DFT results

According to r2SCAN, orthorhombic N2 Zr3 in Immm has a unit cell volume of 146.6 Å³ and a number of formula units Z of 2.

According to HISS+SOC, monoclinic C5 Mo6 in C2/m has a unit cell volume (Z = 2) of 243.3 Å³ and a volume per atom of 11.06 Å³.

According to revPBE+D3, Tl4Ta2S11 in P-1 (remark: D3 may have made this false; it relaxed far from the starting structure) has a unit cell volume (Z = 2) of 945.5 Å³.

According to HSE12s, cubic Ba1 Mn1 O6 Sr1 W1 in F-43m has a conventional cell volume of 531.2 Å³ and a number of formula units Z of 4.

At the r2SCAN+rVV10 level, NaPb2AcSe4 in I4/mmm shows a unit-cell volume of 469.0 Å³, a number of atoms in the cell of 16 and a volume per atom of 29.31 Å³.

According to GFN1-xTB (tight binding), orthorhombic Si11 Sn1 in Pmm2 has a volume of the unit cell (12 atoms) of 271.6 Å³ and a volume per atom of 22.63 Å³.

At the PBEsol level, tetragonal Al1 Ni5 Te2 in I4/mmm shows a unit cell volume (Z = 2) of 242.4 Å³.

According to PET-OMAD-S+D3(BJ) (machine-learned potential), CdZnS2 in P3m1 has a unit cell volume (4 atoms) of 85.02 Å³.

At the r2SCAN level, Ba2MnO3 in C2/c shows a unit cell volume of 836.6 Å³ and a number of formula units Z of 8.

According to r2SCAN+U, Cu5FeAlRh5O13 in P3m1 has a cell volume V of 284.0 Å³ and a number of atoms in the cell of 25.

At the r2SCAN level, tetragonal Co4 La1 Sn6 in I-42m shows a unit cell volume (22 atoms) of 425.3 Å³.

According to r2SCAN+rVV10, monoclinic Mg2 N2 Ni1 in C2/m has a volume of the conventional unit cell (20 atoms) of 235.4 Å³.